Computed values

LuCo2CmO6 (Pmc21) / r2SCAN+U / E above hull 43 meV atom⁻¹ / density 10.07 g/cm3 / total magnetic moment 0.00 μB per formula unit / heat of formation with spin-orbit effects included -2.479 eV per atom